Simulation summary

* tetragonal Lu2InH (I-4m2): DFT (PBE) net moment 0.00 μB per atom
* Sr2CrTcO6 (C2/m): r²SCAN+U net moment 0.10 μB per atom
* monoclinic TlCu3S2 (C2/m): r2SCAN meta-GGA net moment 0.00 μB per atom
* hexagonal Sr2CrVO6 (P6_3mc): r²SCAN+U net moment 0.00 μB per atom